* Cr1 Ni2 Pt1 (space group No. 123): r2SCAN imaginary part of the dielectric constant due to interband transitions at 3 eV 17, imaginary part of the dielectric constant due to interband transitions at 5 eV 5.8
* Ba1 Ga2 S2 Se2 (space group No. 66), at 300 K: r2SCAN+rVV10 median mean free path (MFP) of heat-conducting phonons 27 nm, median speed of heat-carrying phonons 1.9 km s⁻¹, median lifetime of the phonons responsible for heat conduction 14 ps
* Ag1 Al2 O4 Pd1 (space group No. 166): r2SCAN, from the Fermi surface average plasma frequency ωp 2.78 eV
* Ba1 Cu9 Ge4 (space group No. 140): r2SCAN number of electrons in occupied 5p states per Ba atom 6.0, centroid of the occupied Ba 5p PDOS (EF = 0) -13.28 eV, number of electrons in occupied 3d states per Cu atom 9.7, centroid of the occupied Cu 3d PDOS (EF = 0) -3.39 eV, number of electrons in occupied 4s states per Ge atom 1.6, centroid of the occupied Ge 4s PDOS (EF = 0) -9.07 eV
* BaScLiSSe2 (space group Cmcm), -1% biaxial strain in the (100) plane: PBEsol computed electronic band gap 1.0 eV
* Fe1 Mo2 S4 (space group No. 15), (20-1) facet, top layer half a plane of S, then half a plane of S, Fe, Fe, Mo, Mo, 2 S, half a plane of S, 2 S, 2 S, Mo, Mo, Fe, Fe, Mo, Mo, 2 S, 2 S and 2 S, from the bulk band edges: r2SCAN conduction band minimum below the vacuum level 4.5 eV
* Ba2 In2 O9 Ta2 (space group No. 164): r2SCAN formation energy -2.8 eV/atom
* Li3 Mo4 N3 O5 (space group No. 1), no spin: r2SCANh computed lowest direct bandgap 0.97 eV, crystallographic density Dx 5.79 g cm⁻³